First-principles data

[r2SCAN meta-GGA] tetragonal MgNiRuP₂ (No. 119): EFG Vzz (P) = -2.01 ×10²¹ V/m², asymmetry parameter η of the P EFG tensor = 0.61
[r2SCAN+U] Y2VO5 (P212121): EFG Vzz (V) = 7.61 ×10²¹ V/m², asymmetry parameter η of the V EFG tensor = 0.55, size of the V NMR quadrupolar coupling CQ = 9.57 MHz, highest ν_NQR(V) = 1.99 MHz
[r2SCAN meta-GGA] BaAgSi (Immm): EFG Vzz (Si) = 1.21 ×10²¹ V/m², asymmetry parameter η of the Si EFG tensor = 0.41
[r2SCAN meta-GGA] MgRhGe2 (Cmcm): EFG Vzz (Ge) = 9.00 ×10²¹ V/m², asymmetry parameter η of the Ge EFG tensor = 0.25, size of the Ge NMR quadrupolar coupling CQ = 42.6 MHz, highest ν_NQR(Ge) = 7.07 MHz
[r2SCAN meta-GGA] orthorhombic YSc₂Al (No. 71): EFG Vzz (Al) = -0.45 ×10²¹ V/m², asymmetry parameter η of the Al EFG tensor = 0.65, size of the Al NMR quadrupolar coupling CQ = 1.59 MHz, highest ν_NQR(Al) = 0.447 MHz
[r2SCAN meta-GGA] Cs4BaV6O18 (R3c): EFG Vzz (Ba) = 1.71 ×10²¹ V/m², asymmetry parameter η of the Ba EFG tensor = 0.00, size of the Ba NMR quadrupolar coupling CQ = 9.77 MHz, highest ν_NQR(Ba) = 4.89 MHz
[r2SCAN+U+rVV10] monoclinic AgCu₂CoF₈ (No. 5): EFG Vzz (Ag) = 18.9 ×10²¹ V/m², asymmetry parameter η of the Ag EFG tensor = 0.29, EFG Vzz (Co) = -9.16 ×10²¹ V/m², asymmetry parameter η of the Co EFG tensor = 0.09, size of the Co NMR quadrupolar coupling CQ = 93.0 MHz, highest ν_NQR(Co) = 19.9 MHz
[r2SCAN meta-GGA] hexagonal ScMgGe (No. 189): EFG Vzz (Sc) = 0.71 ×10²¹ V/m², asymmetry parameter η of the Sc EFG tensor = 0.16, size of the Sc NMR quadrupolar coupling CQ = 3.80 MHz, highest ν_NQR(Sc) = 0.811 MHz, EFG Vzz (Mg) = 0.48 ×10²¹ V/m², asymmetry parameter η of the Mg EFG tensor = 0.65
[r2SCAN+rVV10] trigonal Ta₃TeI₄Cl₃ (No. 156): EFG Vzz (Cl) = -6.14 ×10²¹ V/m², asymmetry parameter η of the Cl EFG tensor = 0.18, size of the Cl NMR quadrupolar coupling CQ = 12.1 MHz, highest ν_NQR(Cl) = 6.10 MHz
[r2SCAN+rVV10] C15H14BrNO2 (P-1): EFG Vzz (N) = -7.24 ×10²¹ V/m², asymmetry parameter η of the N EFG tensor = 0.43, size of the N NMR quadrupolar coupling CQ = 3.58 MHz, highest ν_NQR(N) = 3.07 MHz, EFG Vzz (Br) = 73.0 ×10²¹ V/m², asymmetry parameter η of the Br EFG tensor = 0.11
[r2SCAN meta-GGA] Rb4RhO4 (I4/m): EFG Vzz (O) = -7.61 ×10²¹ V/m², asymmetry parameter η of the O EFG tensor = 0.15, size of the O NMR quadrupolar coupling CQ = 4.71 MHz, highest ν_NQR(O) = 1.41 MHz
[r2SCAN+rVV10] orthorhombic Sr₂AuAs (No. 38): EFG Vzz (As) = -10.5 ×10²¹ V/m², asymmetry parameter η of the As EFG tensor = 0.11, size of the As NMR quadrupolar coupling CQ = 78.9 MHz, highest ν_NQR(As) = 39.5 MHz
[r2SCAN meta-GGA] orthorhombic Na₂TeO₄ (No. 60): EFG Vzz (Te) = 12.1 ×10²¹ V/m², asymmetry parameter η of the Te EFG tensor = 0.76
[r2SCAN meta-GGA] monoclinic Ca₂ZnF₆ (No. 14): EFG Vzz (Ca) = 2.74 ×10²¹ V/m², asymmetry parameter η of the Ca EFG tensor = 0.67, size of the Ca NMR quadrupolar coupling CQ = 2.70 MHz, highest ν_NQR(Ca) = 0.552 MHz, EFG Vzz (Zn) = 2.75 ×10²¹ V/m², asymmetry parameter η of the Zn EFG tensor = 0.96
[r2SCAN meta-GGA] orthorhombic Ba₂AgZn₃ (No. 69): EFG Vzz (Ag) = 10.9 ×10²¹ V/m², asymmetry parameter η of the Ag EFG tensor = 0.03
[r2SCAN meta-GGA] orthorhombic MgNiIn (No. 70): EFG Vzz (Mg) = -2.52 ×10²¹ V/m², asymmetry parameter η of the Mg EFG tensor = 0.40, size of the Mg NMR quadrupolar coupling CQ = 12.1 MHz, highest ν_NQR(Mg) = 3.53 MHz, EFG Vzz (Ni) = -3.22 ×10²¹ V/m², asymmetry parameter η of the Ni EFG tensor = 0.09
[r2SCAN meta-GGA] hexagonal Hf₃Ni₂PdAl₃ (No. 189): EFG Vzz (Al) = 0.95 ×10²¹ V/m², asymmetry parameter η of the Al EFG tensor = 0.20, size of the Al NMR quadrupolar coupling CQ = 3.36 MHz, highest ν_NQR(Al) = 1.00 MHz
[r2SCAN+U] orthorhombic Cr₂SnTeO₈ (No. 65): EFG Vzz (Cr) = -1.90 ×10²¹ V/m², asymmetry parameter η of the Cr EFG tensor = 0.26, size of the Cr NMR quadrupolar coupling CQ = 6.91 MHz, highest ν_NQR(Cr) = 3.49 MHz, EFG Vzz (Sn) = 14.8 ×10²¹ V/m², asymmetry parameter η of the Sn EFG tensor = 0.98
[r2SCAN+rVV10] monoclinic Os₃H₂C₈O₈S₂ (No. 15): EFG Vzz (H) = 0.75 ×10²¹ V/m², asymmetry parameter η of the H EFG tensor = 0.77, size of the H NMR quadrupolar coupling CQ = 0.052 MHz, highest ν_NQR(H) = 0.049 MHz, EFG Vzz (S) = -5.47 ×10²¹ V/m², asymmetry parameter η of the S EFG tensor = 0.63
[r2SCAN meta-GGA] Co2Sn3 (P63/mmc): EFG Vzz (Co) = 1.63 ×10²¹ V/m², asymmetry parameter η of the Co EFG tensor = 0.00, size of the Co NMR quadrupolar coupling CQ = 16.5 MHz, highest ν_NQR(Co) = 3.54 MHz
[r2SCAN+rVV10] rhombohedral Bi₂Po₂Se (No. 166): EFG Vzz (Se) = 1.37 ×10²¹ V/m², asymmetry parameter η of the Se EFG tensor = 0.00
[r2SCAN meta-GGA] tetragonal LaPd₂PtSi (No. 107): EFG Vzz (La) = 2.96 ×10²¹ V/m², asymmetry parameter η of the La EFG tensor = 0.00, size of the La NMR quadrupolar coupling CQ = 14.7 MHz, highest ν_NQR(La) = 3.16 MHz, EFG Vzz (Pd) = -3.63 ×10²¹ V/m²
[r2SCAN meta-GGA] rhombohedral Y₃Mg₂VS₈ (No. 166): EFG Vzz (Y) = 2.36 ×10²¹ V/m², asymmetry parameter η of the Y EFG tensor = 0.43, EFG Vzz (Mg) = -0.132 ×10²¹ V/m², asymmetry parameter η of the Mg EFG tensor = 0.89, size of the Mg NMR quadrupolar coupling CQ = 0.637 MHz, highest ν_NQR(Mg) = 0.172 MHz
[r2SCAN+U] Ag3Ni2RhO6 (C2/m): EFG Vzz (Ni) = 0.43 ×10²¹ V/m², asymmetry parameter η of the Ni EFG tensor = 0.04, size of the Ni NMR quadrupolar coupling CQ = 1.69 MHz, highest ν_NQR(Ni) = 0.843 MHz, EFG Vzz (Rh) = -3.58 ×10²¹ V/m², asymmetry parameter η of the Rh EFG tensor = 0.04